r²SCAN gives NaZr6C2 (space group P-3m1, #164) a volume of the conventional unit cell of 367.4 Å³ and a number of formula units Z of 2.
r²SCAN gives Ba3Sc2HfO9 (space group P-3m1) a volume of the conventional unit cell of 219.3 Å³, a number of formula units Z of 1 and a volume per atom of 14.62 Å³.
GGA-PBE gives CuAu-ordered InGaSb2 (space group P-4m2, #115) a volume of the conventional unit cell of 134.6 Å³ and a number of formula units Z of 1.
r²SCAN gives ScHf2N3 (space group Immm, #71) a volume of the conventional unit cell of 137.7 Å³, a number of formula units Z of 2 and a volume per atom of 11.48 Å³.
GGA-PBEsol gives ReCoIn (space group I4mm, #107) a volume of the conventional unit cell of 87.91 Å³ and a number of formula units Z of 2.
SevenNet-l3i5 (machine-learned potential) gives HfTaSi4 (space group F222) a volume of the conventional unit cell (24 atoms) of 366.8 Å³ and a volume per atom of 15.28 Å³.
r²SCAN gives MnNiZn (space group Cmcm, #63) a volume of the conventional unit cell of 150.2 Å³, a number of formula units Z of 4 and a volume per atom of 12.52 Å³.
SevenNet-l3i5 (machine-learned potential) predicts that SrBa2PbTe4 (space group P2/m, #10) has a volume of the conventional unit cell (8 atoms) of 323.2 Å³.
r2SCAN+rVV10 predicts that CuPI5 (space group Pnnm, #58) has a volume of the conventional unit cell of 1045 Å³ and a number of formula units Z of 4.
r²SCAN predicts that CsCl-type TaMo has a volume of the conventional unit cell (2 atoms) of 33.30 Å³.
r2SCAN+rVV10 predicts that VWN (space group P31m, #157) has a volume of the conventional unit cell (Z = 3) of 101.4 Å³.
PET-MAD-S 1.6+D3(BJ) (machine-learned potential) predicts that ordered Mg0.5Cd0.25Hg0.25I2 (space group Pm, #6) has a volume of the conventional unit cell of 481.7 Å³, a number of atoms in the cell of 12 and a volume per atom of 40.14 Å³.